Simulation summary

Crystal & Symmetry & Method & Result \\
\hline
Y$_2$ThSi$_4$ & Immm, No. 71 & DFT-r2SCAN & density of states at the Fermi energy including spin-orbit interaction 0.36 per eV per atom \\
CrAu$_3$ & P6$_3$/mmc, No. 194 & DFT-r2SCAN & density of states at the Fermi energy including spin-orbit interaction 0.28 per eV per atom \\
Ti$_2$RhPt & C2/m, No. 12 & DFT-r2SCAN & density of states at the Fermi energy including spin-orbit interaction 0.78 per eV per atom; E$_{coh}$ (SOC) 5.81 eV per atom \\
LiHfPd$_6$ & P4/mmm, No. 123 & DFT-r2SCAN & density of states at the Fermi energy including spin-orbit interaction 0.81 per eV per atom \\
BaAuZn$_2$ & Cmcm, No. 63 & DFT-r2SCAN & density of states at the Fermi energy including spin-orbit interaction 0.51 per eV per atom \\
MgNiPt$_4$Ga$_2$ & P4/mmm, No. 123 & DFT-r2SCAN & density of states at the Fermi energy including spin-orbit interaction 0.21 per eV per atom \\
Pd$_6$PtZn & Fm-3m, No. 225 & DFT-r2SCAN & density of states at the Fermi energy including spin-orbit interaction 1.29 per eV per atom \\
UNH & R-3m, No. 166 & DFT-r2SCAN & density of states at the Fermi energy including spin-orbit interaction 0.42 per eV per atom \\
LaMgInBi$_3$ & P2$_1$/m, No. 11 & r2SCAN+rVV10 & density of states at the Fermi energy including spin-orbit interaction 0.29 per eV per atom \\
Ta$_4$BP & P4/mcc, No. 124 & DFT-r2SCAN & density of states at the Fermi energy including spin-orbit interaction 0.30 per eV per atom; E$_{coh}$ (SOC) 7.30 eV per atom \\
La$_2$Sc$_4$Sn$_3$O$_2$ & I4/mmm, No. 139 & DFT-r2SCAN & density of states at the Fermi energy including spin-orbit interaction 0.33 per eV per atom \\
Sr2LaAu & P4mm & DFT-r2SCAN & density of states at the Fermi energy including spin-orbit interaction 0.65 per eV per atom \\
HgIn2Bi & Fm-3m & r2SCAN+rVV10 & density of states at the Fermi energy including spin-orbit interaction 0.34 per eV per atom \\
Mg$_2$Pt$_2$Al & C2/c, No. 15 & DFT-r2SCAN & density of states at the Fermi energy including spin-orbit interaction 0.22 per eV per atom; E$_{coh}$ (SOC) 4.32 eV per atom \\
SnGeSe$_2$ & R3m, No. 160 & r2SCAN+rVV10 & density of states at the Fermi energy including spin-orbit interaction 0.012 per eV per atom \\
ScReGe$_2$ & Pbam, No. 55 & DFT-r2SCAN & density of states at the Fermi energy including spin-orbit interaction 0.29 per eV per atom \\
BaPdPtIn5 & Imm2 & DFT-r2SCAN & density of states at the Fermi energy including spin-orbit interaction 0.28 per eV per atom \\
Ni$_2$IrInB & P4/mmm, No. 123 & DFT-r2SCAN & density of states at the Fermi energy including spin-orbit interaction 0.43 per eV per atom \\
HfTaCo$_2$Ir$_2$Zn$_2$ & P-4m2, No. 115 & DFT-r2SCAN & density of states at the Fermi energy including spin-orbit interaction 0.28 per eV per atom; E$_{coh}$ (SOC) 5.32 eV per atom \\
MgAuZn$_2$ & I-4m2, No. 119 & DFT-r2SCAN & density of states at the Fermi energy including spin-orbit interaction 0.22 per eV per atom \\
Sr$_4$GaBi & C2/c, No. 15 & DFT-r2SCAN & density of states at the Fermi energy including spin-orbit interaction 0.21 per eV per atom \\
BaIr$_2$GaGe & P4/nmm, No. 129 & DFT-r2SCAN & density of states at the Fermi energy including spin-orbit interaction 0.37 per eV per atom \\
Pd$_5$AuIn$_3$ & P6$_3$/mcm, No. 193 & DFT-r2SCAN & density of states at the Fermi energy including spin-orbit interaction 0.34 per eV per atom \\
PdSnP & P21/c & DFT-r2SCAN & density of states at the Fermi energy including spin-orbit interaction 0.14 per eV per atom \\